Calculated properties

| compound | symmetry | case | method | remark | result |
|---|---|---|---|---|---|
| Zn3BeTe4 | P-43m | antisite Zn on the Te sublattice (Zn_Te) | r2SCAN+rVV10 with HSE06 band edges | - | 0–0 transition energy for electron capture starting from charge state 0 1.43 eV; reorganization energy for electron capture by the q = 0 defect 0.35 eV; average phonon energy for electron capture in charge state 0 26 meV; lower bound on the HR factor for electron capture at charge 0 13.5; classical ΔEb for nonradiative electron capture at charge 0 0.83 eV; peak emission energy Eem for electron capture at charge 0 (if radiative) 1.08 eV |
| Nb5Ge2As | I4/mcm | - | DFT (r2SCAN) | - | abs. cross section per particle volume (small sphere in water, 400–700 nm) 14 μm²/μm³; abs. cross section per particle volume (small sphere in water, 700–1350 nm) 5.8 μm²/μm³ |
| Ta3Re3S11Cl | P-1 | far pair | r2SCAN+D3(BJ) | - | minimum Cl–Cl separation 4.824 Å |
| Fe2Si (diiron silicide) | P-62m | - | r2SCAN with spin–orbit coupling | - | spin magnetization 1.45 T |
| Fe7Ga12 | P-1 | - | DFT (r2SCAN) | - | atomic volume 14.0 Å^3/atom |
| Zn6S3Se2Te | R3m | - | DFT (r2SCAN) | - | heat of formation -0.83 eV atom⁻¹ |
| (331) MnFeCo2 surface | Fm-3m | - | DFT (r2SCAN) | - | surface energy γ 2.75 J/m2 |
| ordered Ta0.5Nb0.5C | R-3m | - | r2SCAN, quasi-harmonic to first order | - | direction-averaged linear expansion coefficient αL(300 K) computed with the r2SCAN functional 6.3 ppm/K; mean linear CTE (300–1000 K, r2SCAN) 7.4 ppm/K; r2SCAN Grüneisen parameter γ at room temperature 2.15; r2SCAN thermal pressure coefficient at room temperature 5.98 MPa/K |
| RaReO4 | I4_1/a | - | r2SCAN shifted to the HSE06 gap | - | ordinary index no at 589 nm (E ⊥ c) 2.15; refractive index nc at 589 nm 2.11 |
| La2MnN4 | Pnma | - | hybrid DFT (HSE06) | - | size of the largest magnetic moment inside any manganese atomic sphere 0.87 μB |
| MnNiAs | F-43m | - | DFT (r2SCAN) | - | net spin moment 1.34 Bohr magnetons per atom |
| Ca2MnF6 | P4_2/mnm | - | r2SCAN+U | - | atomic volume 14.9 Å^3/atom |
| MgSi | P21/m | - | DFT (r2SCAN) | - | net spin moment 0.00 Bohr magnetons per atom |
| BaRh2Cu | R-3m | - | DFT (r2SCAN) | metallic, and in good metals electrons carry most of the heat | κel at room temperature from the Wiedemann–Franz relation 13 W m-1 K-1; Pugh's ductility index (B/G) 2.53; longitudinal sound velocity 4.10 km s⁻¹; transverse sound velocity 2.08 km s⁻¹; Debye sound velocity vD 2.33 km s⁻¹; Debye temperature (ΘD) 245 K; lower limit of lattice thermal conductivity 0.57 W m-1 K-1 |
| SrSn2Te4 | Cmcm | - | r2SCAN+rVV10 | - | calculated band gap 0.00 eV |
| CaY2Te4 | Pnma | - | DFT (r2SCAN) | - | ion-clamped dielectric constant (r²SCAN) 6.47 |
| Li3PdSc3O8 | R-3m | - | hybrid DFT (HSE06) | - | calculated band gap 3.50 eV |
| C30H22Co2N4O10 | P-1 | - | r2SCAN+rVV10 shifted to the HSE06 gap | - | photon energy hν at the 1 per micron onset of direct absorption 3.47 eV; calculated offset of the absorption onset above the band gap 0.02 eV; photon energy hν at the 10 per micron onset of direct absorption 3.49 eV; direct absorption coefficient at 589 nm 0.00 per μm; η_max of an ideal 0.5 μm thick solar cell (direct transitions only) 0.9 % |
| La3NiGa3Ge2 | P-62m | - | DFT (r2SCAN) | - | minimum Ni–Ga interatomic distance 2.69 Å; minimum La–Ni interatomic distance 2.90 Å; minimum Ga–Ge interatomic distance 2.95 Å |
| ordered Ba0.5Sr0.5PtAs | P-3m1 | - | r2SCAN+rVV10 | - | width of the energy range where the principal components of Re ε differ in sign 0.54 eV; avg. Im ε_inter for λ from 800 to 2500 nm 11 |
| Na2AuTeI6 | P1 | - | r2SCAN+rVV10 | - | me* at 20° from [1−11] 1.2 m_0; electron mass 21° off the a-axis 3.5 m_0; me* at 10° from [1−1−1] 11 m_0 |
| Co2FeNi3 | P4/mmm | - | MEAM (force field) | - | minimum optical phonon frequency ω_min at the Γ point (imaginary modes negative) 92.05 cm-1 |
| Ca3Sn2 | P4_32_12 | - | DFT (r2SCAN) | - | conduction-band effective mass 0.51 m_0 |
| YMg11 | I4_1/amd | - | DFT (r2SCAN) | - | 4d-projected local density of states at the Fermi level per eV per yttrium atom 1.22 |
| LiPa8S17 | C2/m | - | DFT (r2SCAN) | - | Li-site Vzz -0.05 ×10²¹ V/m²; lithium electric field gradient (EFG) asymmetry parameter 0.31; Li quadrupolar coupling constant CQ (absolute value) 0.047 MHz; maximum lithium nuclear quadrupole resonance (NQR) frequency 0.024 MHz |
| Sr4NiO5 | Pmmn | - | r2SCAN+U | - | heat of formation -2.64 eV atom⁻¹ |
| TiFePt2 | I4/mmm | (102) surface | DFT (r2SCAN) | - | surface energy γ 2.37 J/m2 |
| Rb2K3NaF6 | C2/m | - | DFT (r2SCAN) | - | calculated smallest direct band-gap energy Eg,dir 6.65 eV |
| MgCd2Se2S | Cmc2_1 | Mg-site vacancy (V_Mg), in the growth that favours it most | r2SCAN+rVV10 with HSE06 band edges | - | formation energy in the -2 charge state with the Fermi level at the valence band maximum 4.31 eV |
| KMgCuS2 | P2/c | - | DFT (r2SCAN) | - | minimum optical phonon frequency ω_min at the Γ point (imaginary modes negative) 14.48 cm-1; orientationally averaged electronic relative permittivity εr,∞ 4.010; long-wavelength refractive index n∞ averaged over polarisation directions 2.002 |
| BaCa2SeO6 | R-3 | -1% biaxial strain in the (0001) plane | DFT (PBEsol) | without LO-TO splitting | top zone-centre optical mode 687 cm-1 |
| (001) Ti3Re2Ga surface | P4/mmm | - | RPBE | on the Ti side of (001), with the saddle 0.29 eV below the gas | RPBE energy barrier for dissociative chemisorption of H2O(g) 0.00 eV |